Calculated properties

Task: estimate the GFN1-xTB (tight binding) result for Sn2GeSi5 [Cm].
Answer: unit cell volume (16 atoms) 388.8 Å³ and volume per atom 24.30 Å³

Task: estimate the PBE+U result for RbKVF5 [C2/m].
Answer: unit cell volume 544.3 Å³ and number of formula units Z 4

Q: What does r2SCAN give for LaSn [Pnma]?
A: The unit cell volume (Z = 8) is 516.2 Å³.

Q: What does r2SCAN+rVV10 give for MgZn2Te3 [Cmc21]?
A: The unit cell volume is 716.2 Å³ and the number of atoms in the cell is 24.

Task: estimate the PBEsol result for Sc3Hf2Ti3N8 [C2/m].
Answer: unit cell volume (32 atoms) 337.1 Å³ and volume per atom 10.53 Å³

Q: What does HSE06 give for Cu2InGaO4 [P-3m1]?
A: The unit cell volume (8 atoms) is 98.80 Å³.

Q: What does BEEF-vdW give for Ga3Al2Bi3Sb2 [C2]?
A: The unit cell volume (Z = 2) is 655.2 Å³ and the volume per atom is 32.76 Å³.

Task: estimate the PBE result for Li6La2C2SeS [Cm].
Answer: unit cell volume (24 atoms) 370.8 Å³

Q: What does optB88-vdW give for Li2PdAl [F-43m]?
A: The unit cell volume (Z = 4) is 226.0 Å³.

Task: estimate the r2SCAN result for Sc2AuAs [Cmcm].
Answer: unit cell volume (16 atoms) 329.8 Å³

Q: What does PET-OMAD-S (machine-learned potential) give for Bi2VPO8 [I-4]?
A: The unit cell volume (24 atoms) is 291.8 Å³.

Task: estimate the r2SCAN result for Zn9C8H12Cl18 [C2].
Answer: unit cell volume (Z = 2) 1769 Å³

Task: estimate the rVV10 result for SnPt3S8 [C2/m].
Answer: unit cell volume 486.2 Å³ and number of atoms in the cell 24

Task: estimate the rev-vdW-DF2 result for inverse Heusler Fe2CoGa.
Answer: unit cell volume 183.7 Å³ and number of formula units Z 4

Task: estimate the r2SCAN result for ScAsO3 [Pnma].
Answer: unit cell volume 238.4 Å³ and number of atoms in the cell 20

Task: estimate the PBE result for In7AlP2As6 [Pm].
Answer: unit cell volume (16 atoms) 447.4 Å³